Calculated properties

TlAgCdS2 [I-4m2]
functional: r2SCAN
total spin moment: 0.00 μB per formula unit

Fe2SeTe [#59]
functional: r2SCAN
remark: another spin order may be lower
total spin moment: 4.71 μB per formula unit

CuCd2(PO4)2 [P21/c]
functional: r2SCAN+U
total spin moment: 0.00 μB per formula unit

MnAu2Ga [Fm-3m]
functional: WC
remark: another spin order may be lower
total spin moment: 4.00 μB per formula unit

SrLa2MnAl2O9 [#129]
functional: HSE06
total spin moment: 0.00 μB per formula unit

Ni4TlPb4Bi8 [#4]
functional: r2SCAN
total spin moment: 0.00 μB per formula unit

PtPd3Ni4 [#139]
functional: AM05
total spin moment: 4.24 μB per formula unit

C8H12CuN6O4 [#2]
functional: r2SCAN+rVV10
total spin moment: 1.00 μB per formula unit